Compound  Space group  Functional  Result
Al4N3F3  C2  r2SCAN meta-GGA  unit cell volume 192.6 Å³; number of formula units Z 2
Mn2Cu2O7  Fdd2  r²SCAN+U  unit cell volume (88 atoms) 1031 Å³